Formula; Symmetry; Theory; Result
C11H12O3; P21; r2SCAN+rVV10; "electron effective mass in a direction tilted 3 degrees from the a axis 17 m_0; me* along b 35 m_0"
LaTh3Sb4; Cmmm; r2SCAN meta-GGA; electrical resistivity at 300 K 22.7 μΩ·cm